Calculated properties

| Compound | Symmetry | Method | Result |
|---|---|---|---|
| Al5P2AsSb2 | R3m | PET-OMAD-S (machine-learned potential) | unit cell volume (hexagonal axes) 723.8 Å³; number of formula units Z 3 |
| wurtzite HgS | P63mc | PET-MAD-S 1.6 (machine-learned potential) | unit cell volume 104.7 Å³; number of formula units Z 2 |
| perovskite CaMnO3 | Pnma | r²SCAN+rVV10 | unit cell volume 203.2 Å³; number of atoms in the cell 20 |
| GeSi4C5 | I-4m2 | PET-OMat-S (machine-learned potential) | unit cell volume 216.0 Å³; number of formula units Z 2 |
| RhAg2Au6 | Immm | PET-OMat-S (machine-learned potential) | unit cell volume 313.7 Å³; number of atoms in the cell 18 |
| Ag3ZnF6 | P2_1/c | DFT (r2SCAN) | unit cell volume (Z = 2) 271.0 Å³; volume per atom 13.55 Å³ |
| Cs2LuAgBr6 | Fm-3m | DFT (r2SCAN) | unit cell volume (Z = 4) 1396 Å³ |
| fcc Ru | - | DFT (LDA) | unit cell volume 52.54 Å³; number of atoms in the cell 4; volume per atom 13.13 Å³ |
| Na3MgFe2(PO4)3 | C2/c | r²SCAN+U | unit cell volume 943.3 Å³; number of formula units Z 4 |
| Mg3S2Se | Cc | PET-OMAD-S+D3(BJ) (machine-learned potential) | unit cell volume (Z = 4) 550.8 Å³ |
| BaPd2S4 | P2_1/m | DFT (r2SCAN) | unit cell volume (Z = 2) 314.4 Å³ |
| Mn7Ru | Im-3m | MACE-MPA-0 (machine-learned potential) | unit cell volume 188.5 Å³; number of atoms in the cell 16 |
| Ta2O5 | Pmmn | PET-MAD-S 1.6 (machine-learned potential) | unit cell volume (Z = 2) 193.2 Å³ |
| Pt2Ni5Al7 | P2/m | DFT (r2SCAN) | unit cell volume 175.1 Å³; number of formula units Z 1; volume per atom 12.51 Å³ |
| Mg4IrPtAl2 | P-6m2 | DFT (r2SCAN) | unit cell volume 140.2 Å³; number of formula units Z 1 |
| In2GaP2As | Cm | DFT (PBE) | unit cell volume (Z = 4) 612.6 Å³ |
| melanostibite (Mn2FeSbO6) | - | r²SCAN+U | unit cell volume (hexagonal axes, 30 atoms) 334.8 Å³ |
| stannite Cu2ZnSiTe4 | I-42m | hybrid DFT (HSE06) | unit cell volume (16 atoms) 430.7 Å³ |
| C9H7FO4 | P-1 | r²SCAN+rVV10 | unit cell volume (42 atoms) 396.1 Å³ |
| Si5C2N4 | Cm | hybrid DFT (HSE06) | unit cell volume (22 atoms) 229.7 Å³; volume per atom 10.44 Å³ |
| CuTaO3 | C2/m | DFT (r2SCAN) | unit cell volume 549.6 Å³; number of formula units Z 8; volume per atom 13.74 Å³ |
| aluminate sodalite Ca4Al6O12S | - | SevenNet-l3i5+D3(BJ) (machine-learned potential) | unit cell volume (Z = 2) 738.3 Å³; volume per atom 16.05 Å³ |
| TiSiC2 | P3m1 | PET-MAD-S 1.6 (machine-learned potential) | unit cell volume 93.50 Å³; number of formula units Z 2; volume per atom 11.69 Å³ |
| ZnLa2TiO6 | R-3 | DFT (PBE) | unit cell volume (hexagonal axes) 378.5 Å³; number of atoms in the cell 30 |